1. AuIn3Sn (C2/m): r2SCAN states at the Fermi level 0.42 per eV per atom